1. Sc2Hf2O7 in No. 38: DFT-r2SCAN conventional cell volume 253.9 Å³, number of atoms in the cell 22
2. CsCu3S2 in No. 164: DFT-PBE volume of the unit cell (6 atoms) 171.5 Å³
3. BeCdGe2As4 in I-4: DFT-HSE06 conventional cell volume (16 atoms) 358.8 Å³, volume per atom 22.42 Å³
4. HgS in No. 160: DFT-r2SCAN unit-cell volume (hexagonal axes, Z = 15) 785.6 Å³, volume per atom 26.19 Å³